Calculated properties

Q: What does r²SCAN give for L10 PdPt?
A: The average imaginary part of the interband relative permittivity (800–2500 nm) is 52.

Q: What does r²SCAN give for monoclinic Ti6CS2 (space group #12)?
A: The average imaginary part of the interband relative permittivity (800–2500 nm) is 40.

Task: estimate the r²SCAN result for orthorhombic PdCu5Au6 (space group #71).
Answer: average imaginary part of the interband relative permittivity (800–2500 nm) 15

Q: What does r²SCAN give for tetragonal ordered V2Ga0.5Al0.5 (space group #123)?
A: The average imaginary part of the interband relative permittivity (800–2500 nm) is 27.

Task: estimate the r²SCAN result for Ca2Pt6AsP (space group Pmmn).
Answer: average imaginary part of the interband relative permittivity (800–2500 nm) 38

Q: What does r²SCAN give for trigonal Sc3NbSn2C2 (space group #156)?
A: The average imaginary part of the interband relative permittivity (800–2500 nm) is 25.

Q: What does r²SCAN give for ZrTi3As2P2 (space group P3m1)?
A: The average imaginary part of the interband relative permittivity (800–2500 nm) is 34.

Q: What does r²SCAN give for tetragonal ScMn2B2 (space group #139)?
A: The average imaginary part of the interband relative permittivity (800–2500 nm) is 25.